CuBS2 (I-42d), holes
functional: HSE06 with spin–orbit coupling
Seebeck coefficient at 900 K and a carrier concentration of 1e+18 cm⁻³: 760 uV/K
Seebeck coefficient at 900 K and a carrier concentration of 1e+19 cm⁻³: 562 uV/K
Seebeck coefficient at 900 K and a carrier concentration of 1e+20 cm⁻³: 369 uV/K
Seebeck coefficient at 900 K and a carrier concentration of 1e+21 cm⁻³: 196 uV/K